{"compound": "kappa-Al₂O₃", "system": "for T = 300 K", "experiment": "Al2O3 (corundum, R-3c): thermal conductivity = 0.3 W/(cm K) (in the basal plane, 298 K); Al2O3 (α, corundum, R-3c): thermal conductivity = 33 W/(m K) (single crystal, along c, undoped)", "method": "DFT-r2SCAN", "a-axis lattice thermal conductivity [W/m-K]": 11, "lattice thermal conductivity κ_l in the b direction [W/m-K]": 8.3, "lattice thermal conductivity κ_l in the c direction [W/m-K]": 7.8}
{"compound": "CaSmCuO3Cl", "space_group": "P4/nmm", "system": "at 300 K", "method": "DFT-r2SCAN", "lattice thermal conductivity κ_L [W/m-K]": 3.2, "lattice thermal conductivity without isotope scattering [W/m-K]": 3.2, "lattice thermal conductivity at a grain size of 100 nm [W/m-K]": 2.8, "phonon thermal diffusivity D_ph [mm²/s]": 1.3, "volumetric heat capacity at constant volume [MJ/(m³ K)]": 2.43, "specific-heat-weighted anharmonic phonon linewidth in percent of frequency": 4.2}
{"compound": "YScSe3", "space_group": "R3", "system": "at 300 K", "method": "r²SCAN+rVV10", "lattice thermal conductivity κ_L [W/m-K]": 3.3, "lattice thermal conductivity without isotope scattering [W/m-K]": 3.3, "lattice thermal conductivity at a grain size of 100 nm [W/m-K]": 2.0, "phonon thermal diffusivity D_ph [mm²/s]": 2.2, "volumetric heat capacity at constant volume [MJ/(m³ K)]": 1.48, "specific-heat-weighted anharmonic phonon linewidth in percent of frequency": 1.5}
{"compound": "AgAl5S8", "space_group": "F-43m", "system": "at 300 K", "method": "DFT-r2SCAN", "lattice thermal conductivity κ_L [W/m-K]": 3.1, "lattice thermal conductivity without isotope scattering [W/m-K]": 3.1, "lattice thermal conductivity at a grain size of 100 nm [W/m-K]": 2.3, "phonon thermal diffusivity D_ph [mm²/s]": 1.6, "volumetric heat capacity at constant volume [MJ/(m³ K)]": 1.93, "specific-heat-weighted anharmonic phonon linewidth in percent of frequency": 2.2}
{"compound": "InCr₂F₆", "space_group": "C2", "system": "for T = 300 K", "method": "r²SCAN+U", "a-axis lattice thermal conductivity [W/m-K]": 0.95, "lattice thermal conductivity κ_l in the b direction [W/m-K]": 0.97, "lattice thermal conductivity κ_l in the c direction [W/m-K]": 0.46}
{"compound": "urusovite CuAlO(AsO₄)", "system": "for T = 600 K", "method": "DFT-r2SCAN", "a-axis lattice thermal conductivity [W/m-K]": 3.1, "lattice thermal conductivity κ_l in the b direction [W/m-K]": 4.0, "lattice thermal conductivity κ_l in the c direction [W/m-K]": 2.8}
{"compound": "Zn₂GeSiN₄", "space_group": "I4̄", "system": "for T = 600 K", "method": "DFT-r2SCAN", "a-axis lattice thermal conductivity [W/m-K]": 22, "lattice thermal conductivity κ_l in the b direction [W/m-K]": 22, "lattice thermal conductivity κ_l in the c direction [W/m-K]": 24}
{"compound": "Ni₂VO₃(PO₄)", "space_group": "Cm", "system": "for T = 600 K", "method": "r²SCAN+U", "lattice thermal conductivity κ_L [W/m-K]": 2.0, "lattice thermal conductivity without isotope scattering [W/m-K]": 2.0, "lattice thermal conductivity at a grain size of 100 nm [W/m-K]": 1.8, "phonon thermal diffusivity D_ph [mm²/s]": 0.61, "volumetric heat capacity at constant volume [MJ/(m³ K)]": 3.32, "specific-heat-weighted anharmonic phonon linewidth in percent of frequency": 7.0}
{"compound": "KCdAs", "space_group": "P4/nmm", "system": "at 300 K", "method": "r²SCAN+rVV10", "lattice thermal conductivity κ_L [W/m-K]": 2.1, "lattice thermal conductivity without isotope scattering [W/m-K]": 2.1, "lattice thermal conductivity at a grain size of 100 nm [W/m-K]": 1.5, "phonon thermal diffusivity D_ph [mm²/s]": 1.4, "volumetric heat capacity at constant volume [MJ/(m³ K)]": 1.50, "specific-heat-weighted anharmonic phonon linewidth in percent of frequency": 2.8}
{"compound": "Dy₂O₂S", "space_group": "P3̄m1", "system": "for T = 300 K", "method": "DFT-r2SCAN", "lattice thermal conductivity κ_L [W/m-K]": 16, "lattice thermal conductivity without isotope scattering [W/m-K]": 16, "lattice thermal conductivity at a grain size of 100 nm [W/m-K]": 8.8, "phonon thermal diffusivity D_ph [mm²/s]": 7.4, "volumetric heat capacity at constant volume [MJ/(m³ K)]": 2.14, "specific-heat-weighted anharmonic phonon linewidth in percent of frequency": 1.1}
{"compound": "Ca2Cr2O5", "space_group": "Ima2", "system": "at 300 K", "method": "r²SCAN+U", "lattice thermal conductivity κ_L [W/m-K]": 3.7, "lattice thermal conductivity without isotope scattering [W/m-K]": 3.7, "lattice thermal conductivity at a grain size of 100 nm [W/m-K]": 3.0, "phonon thermal diffusivity D_ph [mm²/s]": 1.4, "volumetric heat capacity at constant volume [MJ/(m³ K)]": 2.65, "specific-heat-weighted anharmonic phonon linewidth in percent of frequency": 3.0}
{"compound": "MgFe3Cr8O16", "space_group": "P-4m2", "system": "at 600 K", "method": "r²SCAN+U", "lattice thermal conductivity κ_L [W/m-K]": 8.4, "lattice thermal conductivity without isotope scattering [W/m-K]": 8.4, "lattice thermal conductivity at a grain size of 100 nm [W/m-K]": 5.0, "phonon thermal diffusivity D_ph [mm²/s]": 2.3, "volumetric heat capacity at constant volume [MJ/(m³ K)]": 3.61, "specific-heat-weighted anharmonic phonon linewidth in percent of frequency": 1.8}
{"compound": "Ca₂Mg₂GeSi", "space_group": "P4mm", "system": "for T = 300 K", "method": "DFT-r2SCAN", "a-axis lattice thermal conductivity [W/m-K]": 5.0, "lattice thermal conductivity κ_l in the b direction [W/m-K]": 5.0, "lattice thermal conductivity κ_l in the c direction [W/m-K]": 3.7}
{"compound": "Ca2AsI", "space_group": "R-3m", "system": "at 600 K", "method": "r²SCAN+rVV10", "a-axis lattice thermal conductivity [W/m-K]": 1.4, "lattice thermal conductivity κ_l in the b direction [W/m-K]": 1.4, "lattice thermal conductivity κ_l in the c direction [W/m-K]": 0.78}
{"compound": "SrZr(BO₃)₂", "space_group": "R3̄", "system": "for T = 300 K", "method": "DFT-r2SCAN", "lattice thermal conductivity κ_L [W/m-K]": 4.6, "lattice thermal conductivity without isotope scattering [W/m-K]": 4.7, "lattice thermal conductivity at a grain size of 100 nm [W/m-K]": 3.5, "phonon thermal diffusivity D_ph [mm²/s]": 2.1, "volumetric heat capacity at constant volume [MJ/(m³ K)]": 2.20, "specific-heat-weighted anharmonic phonon linewidth in percent of frequency": 2.3}
{"compound": "HgCd5O6", "space_group": "C2/m", "system": "at 300 K", "method": "DFT-r2SCAN", "a-axis lattice thermal conductivity [W/m-K]": 4.1, "lattice thermal conductivity κ_l in the b direction [W/m-K]": 3.9, "lattice thermal conductivity κ_l in the c direction [W/m-K]": 4.0}
{"compound": "Hg₂Ge₂As₃P", "space_group": "C2", "system": "for T = 600 K", "method": "r²SCAN+rVV10", "remark": "metallic, and in good metals electrons carry most of the heat; the lattice part leaves out scattering by electrons, so may be too high", "lattice thermal conductivity κ_L [W/m-K]": 0.56, "lattice thermal conductivity without isotope scattering [W/m-K]": 0.56, "lattice thermal conductivity at a grain size of 100 nm [W/m-K]": 0.47, "phonon thermal diffusivity D_ph [mm²/s]": 0.33, "volumetric heat capacity at constant volume [MJ/(m³ K)]": 1.68, "specific-heat-weighted anharmonic phonon linewidth in percent of frequency": 5.9}
{"compound": "HfZr₂Ni₄Bi₂Sb₂", "space_group": "I4̄2m", "system": "for T = 600 K", "method": "DFT-r2SCAN", "lattice thermal conductivity κ_L [W/m-K]": 3.0, "lattice thermal conductivity without isotope scattering [W/m-K]": 3.0, "lattice thermal conductivity at a grain size of 100 nm [W/m-K]": 2.0, "phonon thermal diffusivity D_ph [mm²/s]": 1.5, "volumetric heat capacity at constant volume [MJ/(m³ K)]": 1.97, "specific-heat-weighted anharmonic phonon linewidth in percent of frequency": 1.6}
{"compound": "epsilon-FeO(OH)", "system": "for T = 300 K", "experiment": "FeO(OH) (goethite, Pnma): thermal conductivity = 2.91 W/(m K) (polycrystal, 298 K)", "method": "r²SCAN+U", "lattice thermal conductivity κ_L [W/m-K]": 13, "lattice thermal conductivity without isotope scattering [W/m-K]": 13, "lattice thermal conductivity at a grain size of 100 nm [W/m-K]": 8.8, "phonon thermal diffusivity D_ph [mm²/s]": 4.4, "volumetric heat capacity at constant volume [MJ/(m³ K)]": 3.04, "specific-heat-weighted anharmonic phonon linewidth in percent of frequency": 1.5}
{"compound": "Ba₃Cr₂S₆", "space_group": "R3̄c", "system": "for T = 600 K", "method": "DFT-r2SCAN", "lattice thermal conductivity κ_L [W/m-K]": 1.2, "lattice thermal conductivity without isotope scattering [W/m-K]": 1.2, "lattice thermal conductivity at a grain size of 100 nm [W/m-K]": 1.0, "phonon thermal diffusivity D_ph [mm²/s]": 0.69, "volumetric heat capacity at constant volume [MJ/(m³ K)]": 1.70, "specific-heat-weighted anharmonic phonon linewidth in percent of frequency": 4.9}
{"compound": "V₄Co₅As₅", "space_group": "I4̄", "system": "for T = 300 K", "method": "DFT-r2SCAN", "lattice thermal conductivity κ_L [W/m-K]": 18, "lattice thermal conductivity without isotope scattering [W/m-K]": 18, "lattice thermal conductivity at a grain size of 100 nm [W/m-K]": 9.3, "phonon thermal diffusivity D_ph [mm²/s]": 7.0, "volumetric heat capacity at constant volume [MJ/(m³ K)]": 2.58, "specific-heat-weighted anharmonic phonon linewidth in percent of frequency": 0.35}
{"compound": "Zn₂Sn₃O₈", "space_group": "P6₃mc", "system": "for T = 300 K", "method": "DFT-r2SCAN", "a-axis lattice thermal conductivity [W/m-K]": 9.2, "lattice thermal conductivity κ_l in the b direction [W/m-K]": 9.2, "lattice thermal conductivity κ_l in the c direction [W/m-K]": 5.2}
{"compound": "Zr₂Pd₂GaBi", "space_group": "I4̄2d", "system": "for T = 600 K", "method": "DFT-r2SCAN", "lattice thermal conductivity κ_L [W/m-K]": 3.6, "lattice thermal conductivity without isotope scattering [W/m-K]": 3.6, "lattice thermal conductivity at a grain size of 100 nm [W/m-K]": 2.3, "phonon thermal diffusivity D_ph [mm²/s]": 1.8, "volumetric heat capacity at constant volume [MJ/(m³ K)]": 1.94, "specific-heat-weighted anharmonic phonon linewidth in percent of frequency": 1.3}
{"compound": "PdP₂O₇", "space_group": "P2₁/c", "system": "for T = 300 K", "method": "DFT-r2SCAN", "lattice thermal conductivity κ_L [W/m-K]": 6.8, "lattice thermal conductivity without isotope scattering [W/m-K]": 6.8, "lattice thermal conductivity at a grain size of 100 nm [W/m-K]": 3.9, "phonon thermal diffusivity D_ph [mm²/s]": 3.2, "volumetric heat capacity at constant volume [MJ/(m³ K)]": 2.15, "specific-heat-weighted anharmonic phonon linewidth in percent of frequency": 1.3}
{"compound": "RuOF₃", "space_group": "P2₁2₁2₁", "system": "for T = 300 K", "method": "DFT-r2SCAN", "a-axis lattice thermal conductivity [W/m-K]": 3.1, "lattice thermal conductivity κ_l in the b direction [W/m-K]": 5.8, "lattice thermal conductivity κ_l in the c direction [W/m-K]": 3.6}
{"compound": "ScAlCO", "space_group": "R3̄m", "system": "for T = 600 K", "method": "DFT-r2SCAN", "lattice thermal conductivity κ_L [W/m-K]": 8.0, "lattice thermal conductivity without isotope scattering [W/m-K]": 8.0, "lattice thermal conductivity at a grain size of 100 nm [W/m-K]": 5.6, "phonon thermal diffusivity D_ph [mm²/s]": 2.5, "volumetric heat capacity at constant volume [MJ/(m³ K)]": 3.24, "specific-heat-weighted anharmonic phonon linewidth in percent of frequency": 3.8}
{"compound": "Sc3CrO6", "space_group": "R-3", "system": "at 600 K", "method": "r²SCAN+U", "a-axis lattice thermal conductivity [W/m-K]": 8.9, "lattice thermal conductivity κ_l in the b direction [W/m-K]": 8.9, "lattice thermal conductivity κ_l in the c direction [W/m-K]": 8.1}
{"compound": "Ba₄NiSbO₈", "space_group": "Cmmm", "system": "for T = 600 K", "method": "r²SCAN+U", "lattice thermal conductivity κ_L [W/m-K]": 2.4, "lattice thermal conductivity without isotope scattering [W/m-K]": 2.4, "lattice thermal conductivity at a grain size of 100 nm [W/m-K]": 2.0, "phonon thermal diffusivity D_ph [mm²/s]": 0.96, "volumetric heat capacity at constant volume [MJ/(m³ K)]": 2.54, "specific-heat-weighted anharmonic phonon linewidth in percent of frequency": 5.3}
{"compound": "CsSc5S8", "space_group": "C2/m", "system": "at 300 K", "method": "DFT-r2SCAN", "lattice thermal conductivity κ_L [W/m-K]": 2.9, "lattice thermal conductivity without isotope scattering [W/m-K]": 2.9, "lattice thermal conductivity at a grain size of 100 nm [W/m-K]": 2.3, "phonon thermal diffusivity D_ph [mm²/s]": 1.8, "volumetric heat capacity at constant volume [MJ/(m³ K)]": 1.62, "specific-heat-weighted anharmonic phonon linewidth in percent of frequency": 2.0}
{"compound": "MnNb₂S₆", "space_group": "C2/m", "system": "for T = 300 K", "method": "r²SCAN+rVV10", "lattice thermal conductivity κ_L [W/m-K]": 17, "lattice thermal conductivity without isotope scattering [W/m-K]": 17, "lattice thermal conductivity at a grain size of 100 nm [W/m-K]": 9.0, "phonon thermal diffusivity D_ph [mm²/s]": 9.1, "volumetric heat capacity at constant volume [MJ/(m³ K)]": 1.86, "specific-heat-weighted anharmonic phonon linewidth in percent of frequency": 0.86}
{"compound": "SrSc2F8", "space_group": "C2/m", "system": "at 300 K", "method": "DFT-r2SCAN", "lattice thermal conductivity κ_L [W/m-K]": 3.1, "lattice thermal conductivity without isotope scattering [W/m-K]": 3.1, "lattice thermal conductivity at a grain size of 100 nm [W/m-K]": 2.8, "phonon thermal diffusivity D_ph [mm²/s]": 1.0, "volumetric heat capacity at constant volume [MJ/(m³ K)]": 3.02, "specific-heat-weighted anharmonic phonon linewidth in percent of frequency": 4.2}
{"compound": "AgPS₂", "space_group": "R3̄", "system": "for T = 300 K", "method": "DFT-r2SCAN", "a-axis lattice thermal conductivity [W/m-K]": 0.98, "lattice thermal conductivity κ_l in the b direction [W/m-K]": 0.98, "lattice thermal conductivity κ_l in the c direction [W/m-K]": 0.59}